When Zn3N2 (space group P-3m1, no. 164) is calculated with r²SCAN+D3(BJ)-ATM, the volume of the conventional unit cell (5 atoms) is 53.96 Å³.
We ran PET-OMAD-S (machine-learned potential) on In3Ga3Al2As8 (space group R3m) and found that its volume of the conventional unit cell (hexagonal axes, 48 atoms) is 1191 Å³.